Computed values

Pb in Im-3m was studied in r2SCAN (remark: doubtful), where its energy relative to fcc equals 48.22 meV/atom.